Calculated properties

formula, symmetry, theory, refractive index at 589 nm (at 25° from c), refractive index at 589 nm (at 24° from b), refractive index at 589 nm (at 40° from a)
Ag₃Cr₃TiS₈, Cm, r2SCAN shifted to the HSE06 gap, 3.61, 3.68, 3.71